Simulation summary

Calculations on MgHgGeTe4 [I-4] with r²SCAN+rVV10 yield a cell volume (Z = 2) of 457.5 Å³.
Calculations on orthorhombic Ta4IrCd3 [Pmmm] with PBEsol yield a cell volume (Z = 1) of 139.1 Å³.
With r2SCAN, we obtain for orthorhombic In7AlAs8 [Pmm2] a cell volume of 443.4 Å³ and a number of formula units Z of 1.
Calculations on rhombohedral VTiCN [R3m] with AM05 yield a cell volume (hexagonal axes, Z = 3) of 108.9 Å³.
With r²SCAN+rVV10, we obtain for monoclinic AgP2Se6 [C2/c] a cell volume (36 atoms) of 913.7 Å³.
With r²SCAN+rVV10, we obtain for rhombohedral Ge3NO4F3 [R3] a cell volume (hexagonal axes, Z = 3) of 514.8 Å³.
Calculations on monoclinic Tl4IrS4 [C2/m] with HSE06 yield a cell volume of 412.0 Å³ and a number of formula units Z of 2.
With HSE06, we obtain for triclinic In8GaSi [P1] a cell volume (Z = 1) of 250.4 Å³.
With r2SCAN, we obtain for monoclinic RhPt3B2 [C2/m] a cell volume of 306.0 Å³ and a number of atoms in the cell of 24.
Calculations on monoclinic Ce3ThU2N6 [C2/m] with r2SCAN yield a cell volume of 384.2 Å³ and a number of atoms in the cell of 24.
With PBEsol, we obtain for hexagonal ZrNiCuAl [P-6m2] a cell volume (Z = 2) of 117.1 Å³.
Calculations on NiAgCu2 [R3m] with PBEsol yield a cell volume (hexagonal axes, Z = 3) of 150.3 Å³ and a volume per atom of 12.52 Å³.
With r²SCAN+D3(BJ), we obtain for trigonal Ti3TeSe5 [P31m] a cell volume (9 atoms) of 205.6 Å³ and a volume per atom of 22.84 Å³.
With r2SCAN, we obtain for monoclinic Sr2Zn2In [C2/c] a cell volume (20 atoms) of 551.0 Å³.
With r²SCAN+rVV10, we obtain for tetragonal Au5InP [P4/mmm] a cell volume of 127.1 Å³ and a number of atoms in the cell of 7.
With r2SCAN, we obtain for tetragonal PbSnF2Cl2 [P4mm] a cell volume (Z = 1) of 120.1 Å³.
Calculations on orthorhombic LiAgF2 [Pmn2_1] with PET-MAD-S 1.6+D3(BJ) (machine-learned potential) yield a cell volume (8 atoms) of 99.96 Å³.
With r2SCAN, we obtain for monoclinic WTaMoRu5 [Cm] a cell volume of 233.9 Å³ and a number of atoms in the cell of 16.
With PBEsol, we obtain for rhombohedral Mg4Pd3Au [R-3m] a cell volume (hexagonal axes, 24 atoms) of 382.9 Å³.
With LDA, we obtain for tetragonal cobalt(II) sulfide [P4/nmm] a cell volume of 58.50 Å³ and a number of atoms in the cell of 4.
Calculations on monoclinic Pb5S2Se3 [C2/m] with PBEsol yield a cell volume of 545.8 Å³ and a number of formula units Z of 2.
Calculations on LaNbO4 [Cmc21] with r2SCAN yield a cell volume of 328.4 Å³ and a number of formula units Z of 4.
Calculations on D022 NbPd3 with PET-OMAD-S (machine-learned potential) yield a cell volume (Z = 2) of 119.8 Å³.
Calculations on orthorhombic Ta9W2B8 [Immm] with PBE yield a cell volume (Z = 2) of 464.4 Å³.
With PBE, we obtain for Cs2Zn2Cl3Br3 [P-6m2] a cell volume of 317.8 Å³ and a number of formula units Z of 1.
With r2SCAN, we obtain for orthorhombic Cu2ZnSiTe4 [Aem2] a cell volume (Z = 4) of 858.0 Å³.
Calculations on tetragonal Nb2S [P4/nmm] with r²SCAN+D3(BJ) yield a cell volume of 101.4 Å³ and a number of atoms in the cell of 6.
Calculations on orthorhombic Ca2Ga3Si [Pmm2] with r²SCAN+rVV10 yield a cell volume of 131.6 Å³ and a number of formula units Z of 1.
Calculations on hexagonal magnesium silicon nitride [P-6m2] with PBE+D3(BJ) yield a cell volume of 51.55 Å³ and a number of atoms in the cell of 4.
With LDA, we obtain for Ge3P4 [P-43m] a cell volume of 135.4 Å³ and a number of formula units Z of 1.
With PBEsol, we obtain for tetragonal Zr2MnZn [P4/mmm] a cell volume (Z = 1) of 66.94 Å³.
Calculations on Dy2Co3Ga9 [Cmcm] with r2SCAN yield a cell volume of 857.9 Å³ and a number of atoms in the cell of 56.